DFT results

Task: estimate the r2SCAN+rVV10 with HSE06 band edges result for F substituting for O in triclinic C15H13ClN2O2S (P-1) (Wyckoff site 2i, x = 0.43, y = 0.43, z = 0.11).
Answer: ε(+/0) − Ev 0.95 eV, Ec − ε(+/0) 2.11 eV, ε(0/-) − Ev 3.01 eV and Ec − ε(0/-) 0.05 eV

Q: What does DD-RSH-CAM give for a vanadium-on-Bi antisite in triclinic Bi4V2O11 (P-1) (Wyckoff site 2i, x = 0.26, y = 0.09, z = 0.35) (remark: further charges may be stable)?
A: The ε(2+/+) − Ev is 1.87 eV and the Ec − ε(2+/+) is 2.18 eV.

Task: estimate the DD-RSH-CAM result for K substituting for Ba in tetragonal Ba3Hf2O7 (I4/mmm) (Wyckoff 4e, x = 0, y = 0, z = 0.19).
Answer: ε(+/0) − Ev 1.36 eV, Ec − ε(+/0) 5.05 eV, ε(0/-) − Ev 1.64 eV and Ec − ε(0/-) 4.77 eV

Q: What does HSE give for Gd on W's site in WMoTe2Se2 (P-6m2) (remark: further charges may be stable; 4f levels left out)?
A: The ε(0/-) − Ev is 0.07 eV and the Ec − ε(0/-) is 0.98 eV.

Q: What does r2SCAN with HSE06 band edges give for a Mg-site vacancy in orthorhombic Mg2Al4Si5O18 (Cccm) (remark: further charges may be stable)?
A: The ε(-/2-) − Ev is 3.08 eV and the Ec − ε(-/2-) is 3.65 eV.

Task: estimate the HSE result for a N–N defect pair (N_O–N_O) in wurtzite ZnO (P6_3mc).
Answer: ε(2+/-) − Ev 1.80 eV, Ec − ε(2+/-) 0.73 eV, ε(-/2-) − Ev 2.26 eV and Ec − ε(-/2-) 0.28 eV

Q: What does r2SCAN with HSE06 band edges give for a Zr-on-Ag antisite in orthorhombic Ag2Zr(SeO3)2F2 (Cmce) (8d site (0.22, 0, 0)) (remark: further charges may be stable)?
A: The ε(3+/2+) − Ev is 1.35 eV, the Ec − ε(3+/2+) is 2.41 eV, the ε(2+/+) − Ev is 1.44 eV and the Ec − ε(2+/+) is 2.32 eV.

Q: What does HSE give for H substituting for O in a-O66.67Zr33.33 (averaged over sites) (remark: this method failed its lab check; a learned potential made the glass)?
A: The ε(+/0) − Ev is 4.58 eV, the Ec − ε(+/0) is 0.63 eV, the ε(0/-) − Ev is 4.67 eV and the Ec − ε(0/-) is 0.54 eV.

Task: estimate the r2SCAN+rVV10 with HSE06 band edges result for an interstitial Li atom in wurtzite MgSe (P6_3mc).
Answer: ε(+/0) − Ev 3.62 eV and Ec − ε(+/0) 0.07 eV

Q: What does HSE give for H on O's site in amorphous Al2SiO5 (mean over sites) (remark: this method failed its lab check; a learned potential made the glass; HSE06 spreads holes too much in silica; the carrier often lies away from the defect)?
A: The ε(+/-) − Ev is 4.57 eV and the Ec − ε(+/-) is 1.17 eV.

Q: What does HSE give for Ge substituting for B in triclinic Cd2B2O5 (P-1) (Wyckoff site 2i, x = 0.33, y = 0.33, z = 0.66)?
A: The ε(+/-) − Ev is 3.21 eV and the Ec − ε(+/-) is 1.14 eV.

Task: estimate the r2SCAN+rVV10 with HSE06 band edges result for Br on Se's site in Ba5Se4S (Immm) (site 4j at 0.5 0 0.3).
Answer: ε(+/0) − Ev 2.80 eV and Ec − ε(+/0) 0.04 eV

Q: What does r2SCAN+rVV10 with HSE06 band edges give for a Ge-site vacancy in monoclinic Cu2CdGeTe2Se2 (C2) (remark: further charges may be stable)?
A: The ε(2+/0) − Ev is 0.38 eV and the Ec − ε(2+/0) is 0.40 eV.

Task: estimate the HSE result for a Se-site vacancy in monoclinic TeSe5 (C2) (4c lattice site at (0.11, 0.61, 0.34) in reduced coordinates).
Answer: ε(2+/+) − Ev 0.28 eV, Ec − ε(2+/+) 1.10 eV, ε(-/2-) − Ev 0.83 eV and Ec − ε(-/2-) 0.55 eV

Q: What does HSE give for an Ag-on-La antisite in hexagonal La3AgSiSe7 (P6_3) (remark: further charges may be stable)?
A: The ε(0/-) − Ev is 0.36 eV, the Ec − ε(0/-) is 2.00 eV, the ε(-/2-) − Ev is 0.78 eV and the Ec − ε(-/2-) is 1.58 eV.

Task: estimate the HSE result for Mg substituting for Cu in monoclinic Cu2In2Se3S (C2) (remark: further charges may be stable).
Answer: ε(+/0) − Ev 0.88 eV and Ec − ε(+/0) 0.00 eV